Simulation summary

Formula; Space group; Method; Result
Eu1 H6 Mn1 Na1; F-43m, #216; r2SCAN meta-GGA; "local magnetic moment on Eu 6.61 μ_B; local magnetic moment on Mn -1.40 μ_B"
Fe1 Ga1 Pt1 Ru1; F-43m, #216; r2SCAN meta-GGA; "local magnetic moment on Fe 3.33 μ_B; local magnetic moment on Ru 0.93 μ_B; local magnetic moment on Pt 0.28 μ_B"